Calculated properties

[r²SCAN+U] VO(SO4) [C2], temperature: 300 (remark: without scattering by spins): lattice thermal conductivity in its best direction at 300 K by the Boltzmann equation in r2SCAN+U = 9.22 W/(m K), mean lattice thermal conductivity with one isotope of each element at 300 K by the Boltzmann equation in r2SCAN+U = 6.67 W/(m K), lattice thermal conductivity along a at 300 K by the Boltzmann equation in r2SCAN+U = 9.21 W/(m K), lattice thermal conductivity along b at 300 K by the Boltzmann equation in r2SCAN+U = 2.71 W/(m K), lattice thermal conductivity along c at 300 K by the Boltzmann equation in r2SCAN+U = 8.03 W/(m K)
[r²SCAN+U] SnVO4 [I4_1md], temperature: 300 (remark: without scattering by spins): lattice thermal conductivity in its best direction at 300 K by the Boltzmann equation in r2SCAN+U = 4.95 W/(m K), mean lattice thermal conductivity with one isotope of each element at 300 K by the Boltzmann equation in r2SCAN+U = 4.53 W/(m K), lattice thermal conductivity along a at 300 K by the Boltzmann equation in r2SCAN+U = 4.30 W/(m K), lattice thermal conductivity along b at 300 K by the Boltzmann equation in r2SCAN+U = 4.30 W/(m K), lattice thermal conductivity along c at 300 K by the Boltzmann equation in r2SCAN+U = 4.95 W/(m K)
[r²SCAN+U] CrGeMoO6 [P42nm], temperature: 300 (remark: without scattering by spins): lattice thermal conductivity in its best direction at 300 K by the Boltzmann equation in r2SCAN+U = 25.75 W/(m K), mean lattice thermal conductivity with one isotope of each element at 300 K by the Boltzmann equation in r2SCAN+U = 25.65 W/(m K), lattice thermal conductivity along a at 300 K by the Boltzmann equation in r2SCAN+U = 24.41 W/(m K), lattice thermal conductivity along b at 300 K by the Boltzmann equation in r2SCAN+U = 24.41 W/(m K), lattice thermal conductivity along c at 300 K by the Boltzmann equation in r2SCAN+U = 25.75 W/(m K)